Calculated properties

Crystal & Space group & Case & lab value & Method & Result \\
\hline
CrVO4-type indium orthophosphate & Cmcm & - & - & r²SCAN & calculated Kane energy parameter of the lowest vertical band-to-band transition 0.13 eV \\
trigonal GaYScN3 & P3m1 & - & - & PBE & C13 92.03 GPa; C33 365.1 GPa; C44 82.74 GPa; Poisson's ratio (Hill) 0.294; vL (polycrystal) 7.292 km/s; S-wave velocity of the polycrystalline material 3.937 km/s \\
V & Im-3m & - & a = 3.04 Å (bcc, 298 K), density = 5.96 g/cm³ (bcc, 293 K) & PBEsol & a-axis length 2.958 Å; calculated density 6.536 g/cm³; average nearest-neighbour interatomic distance 2.562 Å; minimum first-shell coordination distance d_min of V 2.562 Å; distance from V to its farthest first-shell neighbor 2.562 Å \\
cubic cadmium(II) telluride & - & +1% biaxial strain in the (001) plane & unstrained CdTe (F-43m): electron mass = 0.11 m_e (298 K) & RPBE & average electron effective mass 0.07 m_0 \\